Computed values

[DFT-LDA] Ga6N2P3As (P3m1), +3% biaxial strain in the (0001) plane: theoretical band gap = 0.00 eV
[r²SCAN+rVV10] C26H22Br2N2O2 (P-1, No. 2): theoretical band gap = 2.09 eV
[r²SCAN+rVV10] WOI2 (C2/m, No. 12): theoretical band gap = 0.27 eV
[PBEsol+D3] GeSi5C6 (P31m), on the lattice of SnSi5C6: theoretical band gap = 2.29 eV
[DD-RSH-CAM] AgAl3As2Te2 (P-4m2, No. 115), biaxially strained by +1.6% in the (100) plane: theoretical band gap = 1.55 eV
[SG4] LaRuSn, (001) film, about 10 Å thick (on the ordered crystal's own axes): theoretical band gap = 0.00 eV
[HSE06+D3] Ga7AlSe5S3 (P3m1, No. 156), under +2.25% shear between [1-100] and [11-20]: theoretical band gap = 2.01 eV
[r²SCAN+rVV10] C22H24CoN4O8 (P-1, No. 2): theoretical band gap = 1.82 eV